First-principles data

According to BEEF-vdW, the cesium gold bromide Cs2AuBr (P4/mmm) has a unit-cell volume of 179.8 Å³ and a number of atoms in the cell of 4.